Compound & Symmetry & Method & Remark & Result \\
\hline
Cu₂TiGa & Fm-3m, cubic & DFT-r2SCAN & - & unit-cell volume 212.0 Å³; number of atoms in the cell 16 \\
LuDyO₄ & Cm, monoclinic & SevenNet-0 (machine-learned potential) & doubtful: it relaxed to a cell whose proportions differ from the given one's by over 8% & unit-cell volume 150.5 Å³; number of atoms in the cell 12 \\
BaAl₂O₄ & C2, monoclinic & DFT-PBEsol & - & unit-cell volume (28 atoms) 413.6 Å³ \\
AsTe & Fm-3m, cubic & PET-OMAD-S (machine-learned potential) & - & unit-cell volume (8 atoms) 199.5 Å³; volume per atom 24.94 Å³ \\
AgAuCaO₂ & C2/c, monoclinic & DFT-r2SCAN & - & unit-cell volume 342.5 Å³; number of atoms in the cell 20 \\
ordered In₂Se₁.₇₅S₁.₂₅ & Imm2, orthorhombic & r2SCAN+rVV10 & - & unit-cell volume 2102 Å³; number of atoms in the cell 80 \\
Y₂ScIrGa₃Sn₂ & Amm2, orthorhombic & SevenNet-0 (machine-learned potential) & doubtful: it relaxed to a cell whose proportions differ from the given one's by over 8% & unit-cell volume 387.3 Å³; number of formula units Z 2 \\
CaCdPH & R-3m, rhombohedral & rev-vdW-DF2 & - & unit-cell volume (hexagonal axes, Z = 6) 455.4 Å³ \\
AgInSe₂O₈ & C2/m, monoclinic & DFT-r2SCAN & - & unit-cell volume 350.4 Å³; number of formula units Z 2; volume per atom 14.60 Å³ \\
TiVRu₄Ni₂ & Cmmm, orthorhombic & r2SCAN+rVV10 & - & unit-cell volume (16 atoms) 203.8 Å³ \\
Fe₃Al & Fm-3m, cubic & HSEsol & - & unit-cell volume 197.1 Å³; number of atoms in the cell 16 \\
BaSrGe₂ & Pmc2₁, orthorhombic & DFT-PBEsol & - & unit-cell volume 236.9 Å³; number of formula units Z 2 \\
Ba₂ZrTiO₆ & Fm-3m, cubic & PBEsol+U & - & unit-cell volume 547.6 Å³; number of formula units Z 4 \\
CaMgF4 & I41md & PET-MAD-S 1.6+D3(BJ) (machine-learned potential) & - & unit-cell volume 314.6 Å³; number of atoms in the cell 24 \\
CuAl₂Se₃S & P1, triclinic & DFT-r2SCAN & - & unit-cell volume 160.7 Å³; number of atoms in the cell 7 \\
CaScPt₂Ga₂ & P-3m1, trigonal & PET-OMAD-S (machine-learned potential) & - & unit-cell volume 113.1 Å³; number of formula units Z 1 \\